Computed values

Q: What does r2SCAN+rVV10 give for NaNp2Cl8 (space group P-1)?
A: The Np–Cl nearest-neighbor distance is 2.58 Å and the Na–Cl nearest-neighbor distance is 2.63 Å.